triclinic C30H34Co2N4O8 in P-1 by r²SCAN+rVV10 shifted to the HSE06 gap -> n(0) 1.69, ε_inf 2.84, n(589 nm) 1.71, Δn (long-wavelength limit) 0.170, birefringence (λ = 589 nm) 0.187, Abbe coefficient 35